Calculated properties

compound; symmetry; functional; highest principal refractive index at 1550 nm
ordered InTe₀.₇₅S₀.₂₅; P6₃mc; r2SCAN+rVV10 with the gap of HSE06, with independent particles; 3.54